When As1 Au1 La1 (space group P3m1) is calculated with r2SCAN, the real relative permittivity (n² − k²) at 633 nm is 11 and the imaginary part of the relative permittivity at 633 nm is 20.
When NiIrCuGa (space group Pmmm) is calculated with r2SCAN, the real relative permittivity (n² − k²) at 633 nm is -4.8 and the imaginary part of the relative permittivity at 633 nm is 19.
We ran r2SCAN on Ga1 Ir3 Y4 (space group Pmm2) and found that its real relative permittivity (n² − k²) at 633 nm is -2.9 and its imaginary part of the relative permittivity at 633 nm is 23.
We ran r2SCAN on RhPd3Cu12 (space group P4/mmm) and found that its real relative permittivity (n² − k²) at 633 nm is -9.7 and its imaginary part of the relative permittivity at 633 nm is 18.
When Ba1 Ga2 Sr2 Zn2 (space group R-3m) is calculated with r2SCAN+rVV10, the real relative permittivity (n² − k²) at 633 nm is -8.6 and the imaginary part of the relative permittivity at 633 nm is 8.7.
We ran r2SCAN on In1 Sn3 Zr12 (space group P4/mmm) and found that its real relative permittivity (n² − k²) at 633 nm is -2.3 and its imaginary part of the relative permittivity at 633 nm is 16.
When Al7 Cu5 Zr1 (space group Imm2) is calculated with r2SCAN, the real relative permittivity (n² − k²) at 633 nm is 4.8 and the imaginary part of the relative permittivity at 633 nm is 29.
When Cr1 Fe1 V2 (space group Fm-3m) is calculated with r2SCAN, the real relative permittivity (n² − k²) at 633 nm is 4.1 and the imaginary part of the relative permittivity at 633 nm is 26.
When Ca2Rh3PdGe4 (space group P-4m2) is calculated with r2SCAN, the real relative permittivity (n² − k²) at 633 nm is -9.7 and the imaginary part of the relative permittivity at 633 nm is 8.6.
When Pt5 Si1 Tl1 (space group P4/mmm) is calculated with r2SCAN, the imaginary part of the relative permittivity at 633 nm is 28.
We ran r2SCAN on In2 Pt1 Rh1 (space group P4/mmm) and found that its real relative permittivity (n² − k²) at 633 nm is -1.3 and its imaginary part of the relative permittivity at 633 nm is 10.
When Ag6 In1 (space group R-3) is calculated with r2SCAN, the real relative permittivity (n² − k²) at 633 nm is -18 and the imaginary part of the relative permittivity at 633 nm is 4.8.
We ran r2SCAN+U on Cu1 Ni2 O4 (space group Fd-3m) and found that its imaginary part of the relative permittivity at 633 nm is 4.2.
When Cu1 La1 Pd4 Zn2 (space group R-3m) is calculated with r2SCAN, the real relative permittivity (n² − k²) at 633 nm is -8.2 and the imaginary part of the relative permittivity at 633 nm is 15.
We ran r2SCAN on Au1 Sr2 Zn2 (space group Amm2) and found that its real relative permittivity (n² − k²) at 633 nm is -6.9 and its imaginary part of the relative permittivity at 633 nm is 7.5.
When Mo1 W6 (space group R-3) is calculated with r2SCAN, the real relative permittivity (n² − k²) at 633 nm is 5.9 and the imaginary part of the relative permittivity at 633 nm is 26.
We ran r2SCAN on Ag1 Al3 Zr2 (space group R-3m) and found that its real relative permittivity (n² − k²) at 633 nm is 2.5 and its imaginary part of the relative permittivity at 633 nm is 19.
We ran r2SCAN on B2 Nb2 Ru5 Y1 (space group Cmmm) and found that its real relative permittivity (n² − k²) at 633 nm is 19 and its imaginary part of the relative permittivity at 633 nm is 30.
When P1 Sc5 Te5 (space group C2/m) is calculated with r2SCAN+rVV10, the real relative permittivity (n² − k²) at 633 nm is 9.8 and the imaginary part of the relative permittivity at 633 nm is 6.7.
We ran r2SCAN on Ge6 Pd20 Sr3 (space group Fm-3m) and found that its real relative permittivity (n² − k²) at 633 nm is -5.3 and its imaginary part of the relative permittivity at 633 nm is 15.
We ran r2SCAN on Nb1 Zn4 Zr1 (space group F-43m) and found that its real relative permittivity (n² − k²) at 633 nm is 1.1 and its imaginary part of the relative permittivity at 633 nm is 20.
When Ba2 Ni1 O6 Pt1 (space group Fm-3m) is calculated with r2SCAN+U, the real relative permittivity (n² − k²) at 633 nm is 0.46 and the imaginary part of the relative permittivity at 633 nm is 2.6.
When Ca4 Ga2 Mg1 (space group R-3m) is calculated with r2SCAN, the real relative permittivity (n² − k²) at 633 nm is -1.8 and the imaginary part of the relative permittivity at 633 nm is 13.
We ran r2SCAN+rVV10 on Au4 Ba2 Bi1 Sb3 (space group P-4m2) and found that its real relative permittivity (n² − k²) at 633 nm is 4.1 and its imaginary part of the relative permittivity at 633 nm is 18.